First-principles data

Within DFT-r2SCAN, Mn5Pt (Cmmm) is found to have a unit cell volume (12 atoms) of 174.9 Å³. Within DFT-r2SCAN, CaPdSn (P4/nmm) is found to have a cell volume V (6 atoms) of 146.8 Å³.